{"compound": "NbAgGa2", "space_group": "P4/mmm, No. 123", "method": "HSE06 hybrid DFT", "unit cell volume [Å³]": 64.88, "number of formula units Z": 1, "volume per atom [Å³]": 16.22}
{"compound": "Ta2RhNi8", "space_group": "P-1, No. 2", "method": "r2SCAN meta-GGA", "unit cell volume [Å³]": 131.3, "number of formula units Z": 1}
{"compound": "BaSiAs2", "space_group": "I-42d, No. 122", "method": "r²SCAN+rVV10", "conventional cell volume [Å³]": 427.4, "number of atoms in the cell": 16}
{"compound": "HgZn4Se4Te", "space_group": "Imm2, No. 44", "method": "DFT (PBE)", "volume of the unit cell [Å³]": 521.9, "number of atoms in the cell": 20}